| formula | symmetry | case | theory | remark | result |
|---|---|---|---|---|---|
| Y3Mn2Ni7 | R-3m, no. 166 | - | r2SCAN with spin–orbit coupling | - | magnetocrystalline anisotropy constant -1.05 MJ/m³; MAE -0.58 meV per magnetic atom |
| germanium carbide | R-3m, no. 166 | - | r2SCAN | - | frequency of the lowest Γ-point optical mode (negative values denote imaginary frequencies) 138.4 cm⁻¹; mean κ_lat (T = 300 K) 152.0 W/mK; in-plane (⊥ c) lattice thermal conductivity at room temperature 160.9 W/mK; lattice contribution to the c-axis thermal conductivity at room temperature 134.1 W/mK; κ_l,avg (300 K, no isotope scattering) 245.7 W/mK |
| Sc2NiSi3 | Pmmn, no. 59 | - | r2SCAN | - | average energy of a set of vacancies 1.76 eV |
| Ag2PbOsCl8 | P2/m, no. 10 | - | r2SCAN+rVV10 | - | mean net atomic charge of Ag from Bader analysis 0.62 e; mean net atomic charge of Pb from Bader analysis 1.35 e; mean net atomic charge of Os from Bader analysis 1.46 e; mean net atomic charge of Cl from Bader analysis -0.51 e |
| pectolite (NaCa2Si3O8(OH)) | - | hydrogen vacancy (VH) | DD-RSH-CAM | - | (+/0) thermodynamic transition level above the valence band edge 2.26 eV; (+/0) thermodynamic transition level below the conduction band edge 7.01 eV; (0/-) thermodynamic transition level above the valence band edge 3.25 eV; (0/-) thermodynamic transition level below the conduction band edge 6.02 eV |
| Si0.91B0.09O0.42N1.02 glass | - | - | r2SCAN | a learned potential made the glass | static relative permittivity 7.310 |
| WMo2Se2S4 | P3m1 | - | r2SCAN+rVV10 and r2SCAN | - | hole Fröhlich coupling constant 0.019; hole polaron binding energy 0.74 meV; m* (hole polaron) 0.90 m0 |
| La2RuCu | P2_1/m, no. 11 | - | r2SCAN | - | 5d-projected electron count per La site in the occupied bands 2.2; La 5d-band center vs. E_F (occupied states) -1.99 eV; 4f-projected electron count per La site in the occupied bands 0.2; La 4f-band center vs. E_F (occupied states) -1.61 eV; 4d-projected electron count per Ru site in the occupied bands 7.5; Ru 4d-band center vs. E_F (occupied states) -1.77 eV |
| Cs2CmF6 | P-3m1 | - | r2SCAN | - | total magnetic moment 6 μB per formula unit; μ_0M 0.38 T |
| KNa2VO4 | I-42m, no. 121 | at 5 GPa | PET-MAD-S 1.6 (machine-learned potential) | - | frequency of the lowest Γ-point optical mode (negative values denote imaginary frequencies) 148.4 cm⁻¹ |
| NaCdVO4(100) | Cmcm, no. 63 | terminated by O over NaCdVO2 | r2SCAN | - | calculated forbidden gap width at the crystal surface 3.15 eV |
| Au4GaAl | P4/mmm, no. 123 | - | r2SCAN | - | mean net atomic charge of Au from Bader analysis -0.65 e; mean net atomic charge of Ga from Bader analysis 0.72 e; mean net atomic charge of Al from Bader analysis 1.89 e |
| BaAgSF | P4/nmm | - | HSE06 | - | calculated band gap 2.5 eV |
| TlCeSe2 | R-3m, no. 166 | - | r2SCAN+rVV10 shifted to the HSE06 gap | - | ordinary-ray index of refraction at a wavelength of 589 nm 2.73; refractive index along the c axis at 589 nm 2.70 |
| C7Si | R3m | - | HSE06 | - | calculated direct gap E_g,dir 4.309 eV |
| Co3In7 | Im-3m, no. 229 | neutral indium vacancy (VIn) (4-fold site), cell size N_atoms = 40 | r2SCAN+rVV10 | - | N(E) within ~0.4 eV of E_F 0.481 states/eV per atom; electron spin polarization in an energy window around E_F -47.08 %; total spin moment per cell 14.73 μB; maximum spin magnetic moment on a single atom 1.596 μB |
| NiRuSe4 | P2_1/c, no. 14 | - | r2SCAN | - | Néel temperature 178 K; mean-field critical temperature 239 K; Curie–Weiss θ -149 K; magnon bandwidth 83 meV; maximum magnon velocity 35 km s⁻¹; slowest spin-wave velocity v_sw 23 km s⁻¹ |
| Sc5Mo2C7 | Cmmm, no. 65 | - | r2SCAN | - | 3d-projected electron count per Sc site in the occupied bands 1.8; Sc 3d-band center vs. E_F (occupied states) -2.53 eV; 4d-projected electron count per Mo site in the occupied bands 5.0; Mo 4d-band center vs. E_F (occupied states) -3.10 eV; 2p-projected electron count per C site in the occupied bands 3.3; C 2p-band center vs. E_F (occupied states) -3.79 eV |
| MnNi6Al5 | Cmmm, no. 65 | - | r2SCAN | - | maximum ρλ over the transport axes 17.8 ×10⁻¹⁶ Ω m² |
| Ti4CN3 | R-3m | - | r2SCAN | - | formation energy from the elements -1.7 eV atom⁻¹ |
| Rb2Pt3PuO12 | R-3m, no. 166 | - | HSE06 | - | calculated band gap 0.0 eV |
| Ti2Pd2Sn | R-3m, no. 166 | - | r2SCAN | - | formation energy from the elements -0.6 eV atom⁻¹ |
| LaAg9Zn3 | C2/m, no. 12 | - | r2SCAN | - | unscreened plasma frequency 4.99 eV; root-mean-square Fermi velocity 6.77 ×10⁵ m/s; figure of merit ρ_0λ 14.3 ×10⁻¹⁶ Ω m²; lowest Drude plasma frequency 4.73 eV; plasma frequency along the direction where it is highest 5.26 eV; ρλ along the most favorable axis 13.0 ×10⁻¹⁶ Ω m² |
| Zr4AuIn3 | P4/mmm, no. 123 | - | the Boltzmann equation for a metal (on r2SCAN's electron-phonon coupling, with PBEsol's spin-orbit correction) | - | conduction-electron mean free path at room temperature calculated with r2SCAN plus any correction for spin-orbit interaction 7.0 nm; phonon-limited electrical resistivity at room temperature 27.01 μΩ·cm; electrical resistivity of a square nanowire 8 nm wide at room temperature (r2SCAN, with any SOC correction) 28.2 μΩ·cm; electron Drude lifetime τ_D at room temperature from r2SCAN, with spin–orbit correction if any 11.9 fs; maximum-to-minimum directional resistivity ratio from r2SCAN with any spin-orbit coupling correction 3.50; phonon-limited resistivity at room temperature along the most conductive direction (r2SCAN, with any spin-orbit correction) 20.58 μΩ·cm |